With HSE06 hybrid DFT, we obtain for NaYMgWO₆ in P2₁ a calculated band gap of 5.08 eV.

With HSE06 hybrid DFT, we obtain for KAgY2F8 in Pmmm a calculated band gap of 5.51 eV.

With HSE06 hybrid DFT, we obtain for RbEu(SO₄)₂ in C2/c a calculated band gap of 2.88 eV.

Calculations on SrZrN2 in R-3m with DFT (PBEsol) yield a calculated band gap of 0.16 eV.

With HSE06 hybrid DFT, we obtain for In₂Ga₄AsPSb₄ in Cm (lattice fixed to that of In₂Al₄AsPSb₄) a calculated band gap of 0.00 eV.

Calculations on K₂V₈O₂₁ in C2/m with HSE06 hybrid DFT yield a calculated band gap of 2.38 eV.

Calculations on RbSnSe2S in P-1 with HSE06 hybrid DFT yield a calculated band gap of 1.78 eV.

Calculations on Ta₃ReS₆Se₂ in Imm2 with HISS yield a calculated band gap of 0.00 eV.